crystal; space group; functional; ratio of the second-greatest to the greatest of the three principal plasma energies; share of sunlight that a flat surface absorbs [%]; transmittance of daylight through a film 10 nm thick [%]; plasmonic quality −ε1/ε2 at 633 nm; reflectance at 633 nm [%]; contrast of the reflectance between polarisations at 633 nm [points]
PtTe (platinum telluride); R-3m; r2SCAN meta-GGA; 1; 37; 23; 0.15; 60; 6
Pt3AuIn7Sn; R3m; r2SCAN+rVV10; 1; 27; 38; 0.91; 64; 1